Calculated properties

r2SCAN meta-GGA gives tetragonal MnTh3Sb2N3 (space group P4/nmm) a calculated density of 8.64 g/cm^3, a ΔE vs. competing phases of 5 meV/atom, a cohesion energy of 6.03 eV atom⁻¹ and a DOS(E_F) of 0.16 per eV per atom.
r2SCAN meta-GGA gives orthorhombic KScPb2O6 (space group Amm2) a calculated density of 6.460 g/cm^3, an average nearest-neighbor distance of 2.169 Å, an a of 8.437 Å, a lattice constant b of 5.889 Å, a c-axis length of 6.151 Å and a mean Pb-site bond distance (CN = 6) of 2.165 Å.
r²SCAN+rVV10 predicts that tetragonal Bi2O2Te (space group I4/mmm) has a calculated density of 9.58 g/cm^3, a ΔE vs. competing phases of -32 meV/atom and a cohesion energy of 3.68 eV atom⁻¹.
DFT (PBE) gives cubic Mn3Co2Si3 (space group Pn-3m) a calculated density of 7.01 g/cm^3, a ΔE vs. competing phases of 36 meV/atom, a cohesion energy of 4.85 eV atom⁻¹ and a DOS(E_F) of 0.20 per eV per atom.
r2SCAN meta-GGA gives monoclinic Li2ZrTe3 (space group C2/m) a calculated density of 5.13 g/cm^3, a ΔE vs. competing phases of 27 meV/atom and a cohesion energy of 3.71 eV atom⁻¹.
r²SCAN+U gives monoclinic Ac2NiPdO6 (space group P21/c) a calculated density of 9.27 g/cm^3 and a ΔE vs. competing phases of -51 meV/atom.
r2SCAN meta-GGA gives Cs3RbSn (space group R-3m) a calculated density of 2.53 g/cm^3, a ΔE vs. competing phases of 136 meV/atom, a cohesion energy of 1.24 eV atom⁻¹ and a DOS(E_F) of 0.78 per eV per atom.
r2SCAN meta-GGA predicts that LiNbO3 (space group I4mm) has a calculated density of 3.39 g/cm^3 and a cohesion energy of 6.04 eV atom⁻¹. In the lab, LiNbO3 (R3c) shows a density of 4.648 g/cm³ (single crystal, 298 K, congruent composition, Li/Nb = 0.940).
r²SCAN+rVV10 gives rhombohedral NaTlCl3 (space group R3) a calculated density of 4.13 g/cm^3 and a cohesion energy of 2.96 eV atom⁻¹.
DFT (PBE) gives monoclinic Nd4Ni5Ga3 (space group Pm) a calculated density of 7.84 g/cm^3, a ΔE vs. competing phases of 33 meV/atom and a DOS(E_F) of 0.69 per eV per atom.
r2SCAN meta-GGA predicts that corundum-type Rh2O3 has a calculated density of 7.97 g/cm^3, a ΔE vs. competing phases of 7 meV/atom and a cohesion energy of 4.77 eV atom⁻¹. When Rh2O3 (R-3c) is measured, the density is 8.2 g/cm³ (rhombohedral).
r2SCAN meta-GGA gives rhombohedral K4CdP2 (space group R-3m) a calculated density of 2.17 g/cm^3, a ΔE vs. competing phases of -67 meV/atom and a cohesion energy of 2.08 eV atom⁻¹.